formula  space group  system  theory  remark  result
monoclinic lanthanum tantalate  -  Co atom occupying a Ta lattice site (Co_Ta)  r2SCAN with HSE06 band edges  -  E_ZPL (hole capture, initial charge -3) 2.85 eV; Franck-Condon shift dFC for capture of a hole by a center of charge -3 0.87 eV; mean phonon energy ħω for hole capture at q = -3 67 meV; lower limit of the Huang-Rhys parameter for hole capture at q = -3 13.1; classical hole capture barrier from the configuration coordinate diagram (initial charge -3) 1.12 eV; emission peak energy for radiative hole capture in charge state -3 1.97 eV
α-silicon nitride  P31c  Be atom occupying a Si lattice site (Be_Si), 6c site (0.09, 0.83, 0.29)  HSE06  further charges may be stable  zero-phonon line energy E_ZPL for capture of an electron by the defect with charge -1 4.49 eV; relaxation energy for electron capture in charge state -1 0.94 eV; average phonon energy ⟨ħω⟩ for electron trapping at a defect of charge -1 94 meV; lower bound to the Huang-Rhys S factor for electron capture at a centre in charge state -1 10.0; classical ΔEb for nonradiative electron capture at charge -1 3.35 eV; photoluminescence peak energy for radiative recombination of a conduction-band electron with the defect in charge state -1 3.55 eV
orthorhombic BiSbSe3  Pnma  Se on Sb's site  r2SCAN+rVV10 with HSE06 band edges  -  E_ZPL (hole capture, initial charge 0) 0.73 eV; Franck-Condon shift dFC for capture of a hole by a center of charge 0 0.35 eV; mean phonon energy ħω for hole capture at q = 0 9 meV; lower limit of the Huang-Rhys parameter for hole capture at q = 0 39.3; classical hole capture barrier from the configuration coordinate diagram (initial charge 0) 0.10 eV; emission peak energy for radiative hole capture in charge state 0 0.38 eV
Cs3Y(PO4)2  P21  O vacancy (V_O), 2a (0.43, 0.32, 0.99)  r2SCAN with HSE06 band edges  further charges may be stable  zero-phonon line energy E_ZPL for capture of an electron by the defect with charge +2 3.36 eV; relaxation energy for electron capture in charge state +2 2.59 eV; average phonon energy ⟨ħω⟩ for electron trapping at a defect of charge +2 11 meV; lower bound to the Huang-Rhys S factor for electron capture at a centre in charge state +2 241.5; classical ΔEb for nonradiative electron capture at charge +2 0.06 eV